First-principles data

At the r2SCAN+rVV10 level, orthorhombic AlGaZnO4 in Imma shows a cell volume of 274.4 Å³ and a number of atoms in the cell of 28.
According to optPBE-vdW, 1T-titanium(IV) sulfide has a cell volume (3 atoms) of 59.80 Å³.
According to DFT-PBEsol, MgSiP2 in Pna21 has a cell volume of 333.4 Å³, a number of atoms in the cell of 16 and a volume per atom of 20.84 Å³.
According to DFT (LDA), tetragonal AlInS2 in I-42d (remark: doubtful: it relaxed to a cell whose proportions differ from the given one's by over 8%) has a cell volume of 361.2 Å³, a number of formula units Z of 4 and a volume per atom of 22.57 Å³.
According to DFT-r2SCAN, rhombohedral Tl4Ho3 in R-3 has a cell volume (hexagonal axes) of 1106 Å³ and a number of atoms in the cell of 42.
According to DFT-r2SCAN, monoclinic ordered Sb2S0.5Se2.5 in C2/m has a cell volume of 582.8 Å³ and a number of atoms in the cell of 20.
At the SevenNet-l3i5 (machine-learned potential) level, anti-K2NiF4-type Ca4Sb2O shows a cell volume of 363.1 Å³, a number of formula units Z of 2 and a volume per atom of 25.93 Å³.
At the DFT-PBEsol level, Si5Ge2CSn2 in Imm2 shows a cell volume (Z = 2) of 415.7 Å³.
According to PBE+D3(BJ), Bi2S2ICl in Pmn21 has a cell volume of 330.1 Å³ and a number of formula units Z of 2.
According to N12, V5Pb in Cmmm has a cell volume (12 atoms) of 175.0 Å³ and a volume per atom of 14.58 Å³.
According to r2SCAN+D3(BJ), monoclinic C5H10N2Se2 in C2/c has a cell volume of 736.1 Å³ and a number of atoms in the cell of 76.
At the MACE-MPA-0 (machine-learned potential) level, cubic CoFeReGe in F-43m shows a cell volume (Z = 4) of 200.3 Å³.